Task: estimate the r2SCAN result for AgMg₂BO₄ in #121.
Answer: minimum optical phonon frequency ω_min at the Γ point (imaginary modes negative) 121.7 1/cm

Q: What does r2SCAN give for Ba4As2HBr in R-3m?
A: The minimum optical phonon frequency ω_min at the Γ point (imaginary modes negative) is 31.45 1/cm, the average ε∞ is 5.812 and the long-wavelength refractive index n∞ averaged over polarisation directions is 2.411.